* SiP (space group P63/mmc): r2SCAN+rVV10 enthalpy of formation -0.2 eV/atom [measured: SiP (Cmc21): formation enthalpy = -61.9 kJ/mol (298 K)]